Task: estimate the r2SCAN+D3(BJ)-ATM result for HfNbTi2O8 (Cmm2) (remark: another spin order may be lower).
Answer: total spin moment 1.00 μB per formula unit